Computed values

| Compound | Space group | Functional | Result |
|---|---|---|---|
| Ba3GaAlSi2 | Imm2, No. 44 | r2SCAN | unscreened plasma energy of free electrons 2.11 eV; least unscreened plasma energy over polarisations 0.66 eV; lowest plasmon 10.67 eV; sunlight absorbed by an opaque piece 60 %; daylight through a 10 nm film 34 %; width of hyperbolic range 0.28 eV |
| ScMg8 | I4/mmm, No. 139 | r2SCAN | unscreened plasma energy of free electrons 4.87 eV; least unscreened plasma energy over polarisations 4.64 eV; lowest plasmon 11.12 eV; plasmonic quality −ε1/ε2 at 633 nm 1.2; sunlight absorbed by an opaque piece 21 %; daylight through a 10 nm film 20 % |